Computed values

When vanadium(III) oxyfluoride (VOF) (Ama2, no. 40) is calculated with r2SCAN+U, the density is 4.33 g/cc. When VOF (rutile, P42/mnm) is measured, the density is 4.41 g/cm³ (X-ray density, X-ray cell). When non-crystalline 37.9Ta₂O₅–44.1TiO₂–17.9SiO₂ (mol%) is calculated with r2SCAN+rVV10 (remark: a learned potential made the glass), the density is 5.823 g/cc, the Young's modulus E is 88.110 GPa, the mean coordination of the cations is 5.280, the bond length (mean) is 1.906 Å and the ΔEf is -3.076 eV/atom. When In₅SnSb₃Te (P1, no. 1) is calculated with r2SCAN+rVV10, the density is 5.60 g/cc, the formation energy with respect to competing phases is 10 meV/atom and the cohesive energy per atom is 2.96 eV/atom. We ran r2SCAN+rVV10 on Pb₃SnTe₄ (P4/mmm, no. 123) and found that its density is 7.73 g/cc, its formation energy with respect to competing phases is 5 meV/atom and its cohesive energy per atom is 3.28 eV/atom. We ran r2SCAN on a-Fe₆₈B₂₇Ga₅ (remark: a learned potential made the glass) and found that its density is 7.232 g/cc, its mean coordination is 11.93, its bond length (mean) is 2.437 Å and its ΔEf is -0.018 eV/atom. When Ag₂CuAsTe₄ (I4̄, no. 82) is calculated with r2SCAN+rVV10, the density is 6.15 g/cc, the formation energy with respect to competing phases is 52 meV/atom, the cohesive energy per atom is 2.92 eV/atom and the DOS at EF is 0.18 per eV per atom. We ran r2SCAN on CuMg₃O₄ (I4/mcm, no. 140) and found that its density is 4.46 g/cc, its formation energy with respect to competing phases is 21 meV/atom and its cohesive energy per atom is 4.95 eV/atom. We ran r2SCAN on HfNiAuAl (P3̄m1, no. 164) and found that its density is 11.84 g/cc, its average nearest-neighbor distance ⟨dNN⟩ is 2.544 Å, its lattice parameter along the a axis is 4.233 Å, its unit-cell edge length c is 8.331 Å and its mean nearest-neighbor distance dNN(Hf) is 2.516 Å. We ran r2SCAN on BaBi₄Sn₄O₁₅ (Cmc2₁, no. 36) and found that its density is 8.14 g/cc, its formation energy with respect to competing phases is 68 meV/atom and its cohesive energy per atom is 4.49 eV/atom. When Sc₂MgN (P6₃/mmc, no. 194) is calculated with LDA, the density is 3.15 g/cc, the formation energy with respect to competing phases is 28 meV/atom and the DOS at EF is 1.00 per eV per atom. When TiCo₂PdSi₄ (Pm, no. 6) is calculated with PBEsol, the density is 6.197 g/cc, the average nearest-neighbor distance ⟨dNN⟩ is 2.326 Å, the lattice parameter along the a axis is 5.901 Å, the unit-cell edge length b is 2.873 Å, the unit-cell edge length c is 6.225 Å and the ∠(a, c) of the conventional cell is 102.5 deg. We ran HSE06+D3 on Cu₅TeS₄ (P3̄m1, no. 164) and found that its density is 5.48 g/cc. When Ba₃Sb₂P₄ (P2₁/c, no. 14) is calculated with r2SCAN, the density is 4.66 g/cc, the formation energy with respect to competing phases is 72 meV/atom and the cohesive energy per atom is 3.65 eV/atom. When Ta₃CuGe₂C (Fd3̄m, no. 227) is calculated with r2SCAN, the density is 12.90 g/cc, the formation energy with respect to competing phases is 112 meV/atom, the cohesive energy per atom is 6.46 eV/atom and the DOS at EF is 0.52 per eV per atom. When MnFe₂Pt₂Co₅ (P4/mmm, no. 123) is calculated with r2SCAN, the density is 11.46 g/cc, the average nearest-neighbor distance ⟨dNN⟩ is 2.490 Å, the lattice parameter along the a axis is 2.842 Å, the unit-cell edge length c is 15.28 Å and the ⟨d⟩ from the Co site to its 12 NNs is 2.627 Å. When C₁₈H₁₀Cl₂O₂Te₂ (P1̄, no. 2) is calculated with r2SCAN+D3(BJ), the density is 2.371 g/cc, the average nearest-neighbor distance ⟨dNN⟩ is 1.287 Å, the lattice parameter along the a axis is 4.048 Å, the unit-cell edge length b is 8.998 Å, the unit-cell edge length c is 11.38 Å and the ⟨d⟩ from the Te site to its 2 NNs is 2.093 Å. We ran r2SCAN+rVV10 on Hg5Se (C2/m) and found that its density is 11.90 g/cc, its cohesive energy per atom is 1.09 eV/atom and its DOS at EF is 0.28 per eV per atom. We ran r2SCAN on Mg₃Hf₂ZrN₆ (C2/m, no. 12) and found that its density is 7.458 g/cc, its average nearest-neighbor distance ⟨dNN⟩ is 2.215 Å, its lattice parameter along the a axis is 5.518 Å, its unit-cell edge length b is 9.558 Å, its unit-cell edge length c is 5.430 Å and its ∠(a, c) of the conventional cell is 109.8 deg. We ran r2SCAN on PrAsSe (P4/nmm, no. 129) and found that its density is 6.61 g/cc. We ran r2SCAN on BaBiO₂(NO₃) (Cm, no. 8) and found that its density is 5.49 g/cc. We ran r2SCAN+rVV10 on non-crystalline 74.8La₂O₃–12.1Al₂O₃–13.1HfO₂ (mol%) (remark: a learned potential made the glass) and found that its density is 6.217 g/cc, its Young's modulus E is 89.904 GPa, its mean coordination of the cations is 6.206, its bond length (mean) is 2.380 Å and its ΔEf is -3.646 eV/atom. When Ba₂AgIn₇ (P4̄m2, no. 115) is calculated with r2SCAN, the density is 6.71 g/cc. When HfTi₂Cr₂N₅ (R3m, no. 160) (R3m configuration, 30% heteroatomic pairs) is calculated with PBEsol (remark: not the ground state), the density is 7.931 g/cc, the average nearest-neighbor distance ⟨dNN⟩ is 2.087 Å, the lattice parameter along the a axis is 3.029 Å and the unit-cell edge length c is 70.86 Å. When cesium oxotetrafluorovanadate(V) (CsVOF₄) (Pnma, no. 62) is calculated with r2SCAN, the density is 3.77 g/cc.